r2SCAN run on GaAlAgKS4 (space group I-4, #82) finished: ⟨ε∞⟩ = 4.739, direction-averaged n(0) = 2.177
r²SCAN+D3(BJ)-ATM run on BiYK2Se4 (space group P2/m, #10) finished: ⟨ε∞⟩ = 6.228, direction-averaged n(0) = 2.496
r²SCAN+D4 run on KNaH4N2 (space group Pm) finished: ⟨ε∞⟩ = 2.564, direction-averaged n(0) = 1.601